First-principles data

Q: What does r2SCAN + spin-orbit coupling give for Cu₂S₂Se₂SiZn in C2, monoclinic?
A: The intrinsic thermopower at 900 K with a scattering rate proportional to the density of states is -664 μV K⁻¹.

Q: What does r2SCAN + spin-orbit coupling give for NaCl-type DySb (remark: The undoped crystal's own electrons and holes change the coefficient by 10 μV/K or more up to 10²¹ per cm³ at 300 K, up to 10²¹ at 600 K and up to 10²¹ at 900 K, and the second set's often at heavier doping and lower temperature too. Those values, of which some even have their sign reversed, hang on the overlap, and on giving electrons and holes the same relaxation time. r2SCAN can close a real gap. In the DFT code and without spin-orbit coupling, HSE06 gives these bands no gap)?
A: The intrinsic thermopower at 300 K with a scattering rate proportional to the density of states is -4 μV K⁻¹, the intrinsic thermopower at 600 K with a scattering rate proportional to the density of states is -6 μV K⁻¹ and the intrinsic thermopower at 900 K with a scattering rate proportional to the density of states is -8 μV K⁻¹.

Q: What does r2SCAN + spin-orbit coupling give for Ta₂Ni₃S₈ (tantalum nickel sulfide) in Pbam, orthorhombic (remark: The undoped crystal's own electrons and holes change the coefficient by 10 μV/K or more up to 10¹⁹ per cm³ at 600 K and up to 10²⁰ at 900 K, and the second set's often at heavier doping and lower temperature too. Those values, of which some even have their sign reversed, hang on the gap, and on giving electrons and holes the same relaxation time. r2SCAN usually makes a gap too narrow)?
A: The intrinsic thermopower at 600 K with a scattering rate proportional to the density of states is -560 μV K⁻¹ and the intrinsic thermopower at 900 K with a scattering rate proportional to the density of states is -399 μV K⁻¹.

Q: What does r2SCAN + spin-orbit coupling give for AsNSr₂Zn in P2₁/m, monoclinic (remark: The undoped crystal's own electrons and holes change the coefficient by 10 μV/K or more up to 10¹⁸ per cm³ at 900 K, and the second set's often at heavier doping and lower temperature too. Those values hang on the gap, and on giving electrons and holes the same relaxation time. r2SCAN usually makes a gap too narrow)?
A: The intrinsic thermopower at 600 K with a scattering rate proportional to the density of states is 852 μV K⁻¹ and the intrinsic thermopower at 900 K with a scattering rate proportional to the density of states is 583 μV K⁻¹.

Q: What does r2SCAN + spin-orbit coupling give for SrAl₂Si₂ (strontium aluminum silicide) in P-3m1, trigonal (remark: The undoped crystal's own electrons and holes change the coefficient by 10 μV/K or more up to 10²⁰ per cm³ at 300 K, up to 10²⁰ at 600 K and up to 10²¹ at 900 K, and the second set's often at heavier doping and lower temperature too. Those values, of which some even have their sign reversed, hang on the overlap, and on giving electrons and holes the same relaxation time. r2SCAN can close a real gap. HSE06 gives these bands no gap)?
A: The intrinsic thermopower at 300 K with a scattering rate proportional to the density of states is -26 μV K⁻¹, the intrinsic thermopower at 600 K with a scattering rate proportional to the density of states is -44 μV K⁻¹ and the intrinsic thermopower at 900 K with a scattering rate proportional to the density of states is -57 μV K⁻¹.

Q: What does HSE06 + spin-orbit coupling give for ThSe₂ (thorium selenide) in Pnma, orthorhombic?
A: The intrinsic thermopower at 600 K with a scattering rate proportional to the density of states is -86 μV K⁻¹ and the intrinsic thermopower at 900 K with a scattering rate proportional to the density of states is -222 μV K⁻¹.

Task: estimate the r2SCAN + spin-orbit coupling result for SrMg5Bi4 in P-3m1 (remark: The undoped crystal's own electrons and holes change the coefficient by 10 μV/K or more up to 10¹⁹ per cm³ at 300 K, up to 10²⁰ at 600 K and up to 10²⁰ at 900 K, and the second set's often at heavier doping and lower temperature too. Those values, of which some even have their sign reversed, hang on the gap, and on giving electrons and holes the same relaxation time. r2SCAN usually makes a gap too narrow. HSE06 gives these bands no gap).
Answer: intrinsic thermopower at 300 K with a scattering rate proportional to the density of states 95 μV K⁻¹ and intrinsic thermopower at 600 K with a scattering rate proportional to the density of states 22 μV K⁻¹

Q: What does HSE06 + spin-orbit coupling give for PbTe₂ (lead telluride) in Pa-3, cubic?
A: The intrinsic thermopower at 300 K with a scattering rate proportional to the density of states is -53 μV K⁻¹, the intrinsic thermopower at 600 K with a scattering rate proportional to the density of states is -44 μV K⁻¹ and the intrinsic thermopower at 900 K with a scattering rate proportional to the density of states is -3 μV K⁻¹.

Task: estimate the r2SCAN + spin-orbit coupling result for Ag2GeSe2S in Cmc21 (remark: The undoped crystal's own electrons and holes change the coefficient by 10 μV/K or more up to 10¹⁸ per cm³ at 600 K and up to 10¹⁹ at 900 K, and the second set's often at heavier doping and lower temperature too. Those values, of which some even have their sign reversed, hang on the gap, and on giving electrons and holes the same relaxation time. r2SCAN usually makes a gap too narrow. HSE06 gives these bands a gap of 1.05 eV).
Answer: intrinsic thermopower at 300 K with a scattering rate proportional to the density of states -799 μV K⁻¹, intrinsic thermopower at 600 K with a scattering rate proportional to the density of states -398 μV K⁻¹ and intrinsic thermopower at 900 K with a scattering rate proportional to the density of states -262 μV K⁻¹

Task: estimate the r2SCAN + spin-orbit coupling result for Ni3Ti-type HfPt₃ (remark: The undoped crystal's own electrons and holes change the coefficient by 10 μV/K or more up to 10²⁰ per cm³ at 300 K, up to 10²¹ at 600 K and up to 10²¹ at 900 K, and the second set's often at heavier doping and lower temperature too. Those values, of which some even have their sign reversed, hang on the overlap, and on giving electrons and holes the same relaxation time. HSE06 gives these bands no gap).
Answer: intrinsic thermopower at 300 K with a scattering rate proportional to the density of states 5 μV K⁻¹, intrinsic thermopower at 600 K with a scattering rate proportional to the density of states -1 μV K⁻¹ and intrinsic thermopower at 900 K with a scattering rate proportional to the density of states -7 μV K⁻¹

Task: estimate the HSE06 + spin-orbit coupling result for Ba3Sr2CaTe6 in C2/m.
Answer: intrinsic thermopower at 900 K with a scattering rate proportional to the density of states -214 μV K⁻¹

Q: What does r2SCAN + spin-orbit coupling give for AgCuInGaTe4 in I-4 (remark: The undoped crystal's own electrons and holes change the coefficient by 10 μV/K or more up to 10¹⁸ per cm³ at 600 K and up to 10¹⁹ at 900 K, and the second set's often at heavier doping and lower temperature too. Those values, of which some even have their sign reversed, hang on the gap, and on giving electrons and holes the same relaxation time. r2SCAN usually makes a gap too narrow. HSE06 gives these bands a gap of 0.90 eV)?
A: The intrinsic thermopower at 300 K with a scattering rate proportional to the density of states is -712 μV K⁻¹, the intrinsic thermopower at 600 K with a scattering rate proportional to the density of states is -351 μV K⁻¹ and the intrinsic thermopower at 900 K with a scattering rate proportional to the density of states is -233 μV K⁻¹.

Q: What does HSE06 hybrid DFT give for SmCuPb intermetallic in P6₃mc, hexagonal?
A: The intrinsic thermopower at 300 K with a scattering rate proportional to the density of states is 16 μV K⁻¹, the intrinsic thermopower at 600 K with a scattering rate proportional to the density of states is 44 μV K⁻¹ and the intrinsic thermopower at 900 K with a scattering rate proportional to the density of states is 55 μV K⁻¹.

Q: What does r2SCAN + spin-orbit coupling give for La₂O₅Se₂Ti₂ in C2/m, monoclinic (remark: The undoped crystal's own electrons and holes change the coefficient by 10 μV/K or more up to 10¹⁸ per cm³ at 900 K, and the second set's often at heavier doping and lower temperature too. Those values hang on the gap, and on giving electrons and holes the same relaxation time. r2SCAN usually makes a gap too narrow. HSE06 gives these bands a gap of 1.50 eV)?
A: The intrinsic thermopower at 600 K with a scattering rate proportional to the density of states is 459 μV K⁻¹ and the intrinsic thermopower at 900 K with a scattering rate proportional to the density of states is 332 μV K⁻¹.

Q: What does HSE06 + spin-orbit coupling give for NaCd₄P₃ (sodium cadmium phosphide) in R-3m, rhombohedral?
A: The intrinsic thermopower at 600 K with a scattering rate proportional to the density of states is -549 μV K⁻¹ and the intrinsic thermopower at 900 K with a scattering rate proportional to the density of states is -363 μV K⁻¹.

Task: estimate the r2SCAN + spin-orbit coupling result for AlBaFGe in P4/nmm, tetragonal (remark: The undoped crystal's own electrons and holes change the coefficient by 10 μV/K or more up to 10²⁰ per cm³ at 300 K, up to 10²¹ at 600 K and up to 10²¹ at 900 K, and the second set's often at heavier doping and lower temperature too. Those values hang on the overlap, and on giving electrons and holes the same relaxation time. r2SCAN can close a real gap. HSE06 gives these bands no gap).
Answer: intrinsic thermopower at 300 K with a scattering rate proportional to the density of states -20 μV K⁻¹, intrinsic thermopower at 600 K with a scattering rate proportional to the density of states -40 μV K⁻¹ and intrinsic thermopower at 900 K with a scattering rate proportional to the density of states -43 μV K⁻¹